{"formula": "α-gallia", "sg": "R-3c", "case": "start: r²SCAN, carriers: electrons", "xc": "G0W0 from r²SCAN, with spin-orbit coupling where it matters, averaged at 300 K, over all directions", "average electron effective mass (G0W0) [mₑ]": 0.25}